DFT results

[DD-RSH-CAM] C3H9ClSi (P21/m), under 1 GPa pressure: calculated electronic band gap = 9.80 eV
[DFT-r2SCAN] ZrRhSn (P-62m): real part of the dielectric constant at a wavelength of 633 nm = 16, imaginary part of the dielectric function at 633 nm = 23
[DFT-r2SCAN] Al3Y5La (P-62m): 11 component of the elastic stiffness tensor in Voigt notation = 97.5 GPa, 12 component of the elastic stiffness tensor in Voigt notation = 47.7 GPa, 13 component of the elastic stiffness tensor in Voigt notation = 23.7 GPa, 33 component of the elastic stiffness tensor in Voigt notation = 98.0 GPa, 44 component of the elastic stiffness tensor in Voigt notation = 36.1 GPa
[HSE06 with spin–orbit coupling] Y3AsO7 (Cmcm), negative charge carriers (e⁻): thermoelectric power at room temperature and a carrier density of 1e+18 cm⁻³ = -441 uV/K, thermoelectric power at room temperature and a carrier density of 1e+19 cm⁻³ = -248 uV/K, thermoelectric power at room temperature and a carrier density of 1e+20 cm⁻³ = -90 uV/K, thermoelectric power at room temperature and a carrier density of 1e+21 cm⁻³ = -26 uV/K